Computed values

Compound  Symmetry  Method  Result
Al3CuTi2  Cmmm  vdW-DF3-opt1  unit cell volume 178.1 Å³; number of formula units Z 2
TaRe  Cmmm  r2SCAN  unit cell volume 64.57 Å³; number of atoms in the cell 4
Sc4As3P  Pm-3m  PBEsol  unit cell volume 155.0 Å³; number of atoms in the cell 8
rocksalt CaSe  Fm-3m  r2SCAN+rVV10  unit cell volume 206.2 Å³; number of atoms in the cell 8
BiIMgSr  R-3m  rVV10  cell volume (hexagonal axes, Z = 6) 899.2 Å³; volume per atom 37.47 Å³
AsAtSr2  R-3m  PBEsol  unit-cell volume (hexagonal axes, Z = 3) 431.6 Å³
AlO4W  P21/c  AM05  volume of the conventional unit cell 122.2 Å³; number of formula units Z 2
Al2As3Ga  P3m1  r2SCAN+rVV10  unit cell volume 135.9 Å³; number of atoms in the cell 6